DFT results

Within DFT-PBEsol, a phosphorus dopant on an oxygen site (3-fold site) in fergusonite gadolinium tantalate in C2/c (1 in 16) is found to have a net spin moment of the cell of 29 μB and a largest spin moment on one atom of 6.874 μB.

Within DFT-r2SCAN, CdHgRu4P2 in Amm2 (1 + 1 superlattice) is found to have a density of states within about 0.4 eV of the Fermi level of 0.636 states/eV per atom.

CoAuBi3 in P21/m was studied in DFT-PBEsol, where its elastic Debye temperature equals 150.7 K.

Within MACE-MPA-0 (machine-learned potential), WCo8 in I4/mmm is found to have an energy of formation of 0.04 eV/atom.

Within HSE06+BSE, CIN in Pmmn is found to have a binding energy of the lowest direct exciton of 2.011 eV and a refractive index at 589 nm with excitons of 1.907.

Interstitial Cu in CaCN2 in R-3m was studied in r2SCAN with HSE06 band edges (remark: further charges may be stable), where its zero phonon line (hole capture at charge -1) equals 3.31 eV, its relaxation energy (hole capture at charge -1) equals 1.01 eV, its mean phonon energy (hole capture at charge -1) equals 90 meV, its lower bound on the Huang Rhys factor (hole capture at charge -1) equals 11.3, its classical barrier to nonradiative capture (hole capture at charge -1) equals 1.29 eV and its emission peak if radiative (hole capture at charge -1) equals 2.29 eV.

Ni$_3$Sr$_2$Ge$_5$ in Ibam was studied in DFT-r2SCAN, where its states at the Fermi level equals 0.36 per eV per atom.

Within PBE0, interstitial N next to interstitial N in monoclinic HfO2 in P21/c (remark: N_i–N_i(-6) can rearrange into a lower defect; N_i–N_i(-6) is lower with its parts further apart; the host may rearrange around N_i–N_i(-6); N_i–N_i(-6) may not be converged; N_i(-3) can rearrange into a lower defect; the host may rearrange around N_i(-3); N_i can rearrange into a lower defect) is found to have a binding energy (positive if they attract) (N_i(-3) + N_i(-3) → N_i–N_i(-6)) of -1.38 eV.

Within r2SCAN+rVV10, DyRbS$_2$ in R$\bar{3}$m (at 600 K) is found to have a frequency below which heat is carried (50%) of 55 cm-1 and a frequency below which heat is carried (90%) of 106 cm-1.

PdSr$_3$Ba in I4mm was studied in DFT-r2SCAN, where its lattice constant a equals 6.147 Å and its lattice constant c equals 12.69 Å.

Interstitial H in InSbS3 in Pnma was studied in DFT-HSE06, where its transition level above valence band (+1/-1) equals 1.91 eV and its transition level below conduction band (+1/-1) equals 0.24 eV.

Within r2SCAN+rVV10, indium(III) bromide in C2/m (at 600 K) is found to have a lattice thermal conductivity of 0.76 W/(m K), an isotopically pure lattice thermal conductivity of 0.76 W/(m K), a lattice thermal conductivity in 100 nm grains of 0.67 W/(m K), a lattice thermal diffusivity of 0.57 mm²/s, an isochoric heat capacity of 1.33 MJ/(m³ K) and a heat capacity weighted anharmonic linewidth percent of frequency of 6.6.